First-principles data

Calculations on the SnS(100) (Pnma)/CdS(10$\bar{1}$0) (P6$_{3}$mc) heterointerface with r2SCAN+rVV10 with dielectric-dependent hybrid r2SCAN band edges (remark: this method missed its lab check) yield a valence-band offset (SnS minus CdS) of 1.41 eV and a conduction-band offset (SnS minus CdS) of -0.02 eV. In the lab, the interface of SnS with CdS shows a valence band offset of 1.34 eV (SnS's edge is the higher, film, electrodeposited SnS on chemical bath CdS, XPS) and a conduction band offset of 0.24 eV (SnS's edge is the higher, film, electrodeposited SnS; from valence offset and gaps, XPS).
With r2SCAN+rVV10 with HSE06 band edges, we obtain for the Cs$_{2}$PbCl$_{6}$(100) (Fm$\bar{3}$m)/In$_{2}$O$_{3}$(100) (Ia$\bar{3}$) heterointerface a valence-band offset (Cs$_{2}$PbCl$_{6}$ minus In$_{2}$O$_{3}$) of -0.893 eV and a conduction-band offset (Cs$_{2}$PbCl$_{6}$ minus In$_{2}$O$_{3}$) of -1.07 eV.